Calculated properties

Calculations on Pt5Au (P4/mmm) with HSE12 yield a lowest Γ-point phonon frequency excluding acoustic modes (imaginary reported as negative) of 52.26 cm⁻¹.

With DFT-r2SCAN, we obtain for La8PtSn2 (C2/m) a DOS at EF with SOC of 0.93 per eV per atom.

Calculations on Hf2RhAl3 (R-3m) with SCAN yield a heat of formation of -0.77 eV atom⁻¹.

Calculations on monoclinic Bi3SbSe2Te4 (Pm) with HSE06+D3 yield a strong-absorption edge at α = 10 × 10⁴ cm⁻¹ of 1.569 eV, a R(589 nm) of 54.21 %, a refractive index at a wavelength of 589 nm of 5.913, a refractive index at a wavelength of 193 nm of 0.863 and a 193 nm extinction coefficient of 1.411.